First-principles data

Within r2SCAN+rVV10, a-Zn₀.₆₅Ge₀.₂₅W₀.₁O₁.₄₅ (remark: a learned potential made the glass) is found to have an ion-clamped dielectric constant of 3.67 and an ε_static of 11.8.
Within r2SCAN+rVV10, amorphous Ge31Sb14Se55 (remark: a learned potential made the glass) is found to have an ion-clamped dielectric constant of 11.3 and an ε_static of 25.2.
Within r2SCAN+rVV10, a-Al₀.₈₅Y₀.₁₅O₁.₅ (remark: a learned potential made the glass) is found to have an ion-clamped dielectric constant of 3.00 and an ε_static of 9.74.
amorphous Si75Al25 oxynitride with 49% N was studied in r2SCAN+rVV10 (remark: a learned potential made the glass), where its ion-clamped dielectric constant equals 3.20 and its ε_static equals 6.91.
a-Zr₀.₆₁Ta₀.₃₃Nb₀.₀₆O₂.₁₉ was studied in r2SCAN+rVV10 (remark: a learned potential made the glass), where its ion-clamped dielectric constant equals 4.57 and its ε_static equals 22.5.
Within r2SCAN+rVV10, a-In₀.₅₃Al₀.₂₁Zn₀.₁₆Sn₀.₁O₁.₄₇ (remark: a learned potential made the glass) is found to have an ion-clamped dielectric constant of 4.08 and an ε_static of 14.7.
Within r2SCAN+rVV10, a-S-As (40 at.% As, balance S) (remark: a learned potential made the glass) is found to have an ion-clamped dielectric constant of 6.19 and an ε_static of 9.40.
a-Ta₀.₇₅Ti₀.₁₅Ba₀.₁O₂.₂₇ was studied in r2SCAN+rVV10 (remark: a learned potential made the glass), where its ion-clamped dielectric constant equals 4.31 and its ε_static equals 21.7.
Within r2SCAN+rVV10, a-Ti₀.₅₆Al₀.₄₄O₁.₇₈ (remark: a learned potential made the glass) is found to have an ion-clamped dielectric constant of 4.31 and an ε_static of 17.6.
Within r2SCAN+rVV10, amorphous In34Sn29Zn29Zr8 oxide (remark: a learned potential made the glass) is found to have an ion-clamped dielectric constant of 4.43 and an ε_static of 18.0.
Within r2SCAN+rVV10, a-Si₀.₆₉P₀.₂₁Al₀.₁O₂.₀₅ (remark: a learned potential made the glass) is found to have an ion-clamped dielectric constant of 2.20 and an ε_static of 4.24.
Within r2SCAN+rVV10, amorphous silicon lanthanum oxynitride (La/(Si+La) = 0.17, N/(N+O) = 0.47) (remark: a learned potential made the glass) is found to have an ion-clamped dielectric constant of 3.45 and an ε_static of 9.99.
Within r2SCAN+rVV10, a-Ge₀.₃₄As₀.₃Te₀.₂₂Se₀.₁₄ (remark: a learned potential made the glass) is found to have an ion-clamped dielectric constant of 15.3 and an ε_static of 23.4.
a-Ge₀.₁₆Si₀.₂₄Se₀.₁₆S₀.₄₄ was studied in r2SCAN+rVV10 (remark: a learned potential made the glass), where its ion-clamped dielectric constant equals 5.24 and its ε_static equals 8.53.
Within r2SCAN+rVV10, amorphous Ca40Al37Si23 oxide (remark: a learned potential made the glass) is found to have an ion-clamped dielectric constant of 2.79 and an ε_static of 10.2.
Within r2SCAN+rVV10, a-Si₀.₇₄Sr₀.₂₆O₁.₇₄ (remark: a learned potential made the glass) is found to have an ion-clamped dielectric constant of 2.44 and an ε_static of 6.66.